Cs2ScO6Cl (space group Fm-3m) / sX-LDA / unit cell volume (40 atoms): 492.9 Å³
CuRuTi<sub>4</sub> (space group P4/mmm) / PBEsol / unit cell volume: 89.34 Å³ / number of formula units Z: 1 / volume per atom: 14.89 Å³
Al<sub>4</sub>BaSe<sub>7</sub> (space group Pmn2<sub>1</sub>) / r2SCAN+rVV10 / unit cell volume: 623.3 Å³ / number of atoms in the cell: 24
FrK2Au3Sb2 (space group R-3m) / r2SCAN+rVV10 / unit cell volume (hexagonal axes, 24 atoms): 758.4 Å³
Hf<sub>2</sub>LaKO<sub>6</sub> (space group Amm2) / PBEsol / unit cell volume: 276.6 Å³ / number of atoms in the cell: 20 / volume per atom: 13.83 Å³
VOBr<sub>3</sub> (space group Aem2) / rev-vdW-DF2 / unit cell volume: 619.0 Å³ / number of atoms in the cell: 20
WZr<sub>5</sub> (space group P-1) / PET-OMat-S (machine-learned potential) / unit cell volume (Z = 1): 131.5 Å³
Ba3La4O9 (space group R3) / SevenNet-l3i5 (machine-learned potential) / unit cell volume (hexagonal axes): 966.8 Å³ / number of atoms in the cell: 48 / volume per atom: 20.14 Å³
SnGe<sub>9</sub>Si<sub>6</sub> (space group F-43m) / r²SCAN / unit cell volume: 1429 Å³ / number of formula units Z: 4 / volume per atom: 22.33 Å³
ZnRu<sub>2</sub>V (space group P4/mmm) / PBEsol / unit cell volume (Z = 1): 52.45 Å³ / volume per atom: 13.11 Å³
Rh (space group R-3m) / r²SCAN / unit cell volume (hexagonal axes, 9 atoms): 124.2 Å³
Nowotny–Juza ZnLiP / r²SCAN / unit cell volume: 186.0 Å³ / number of formula units Z: 4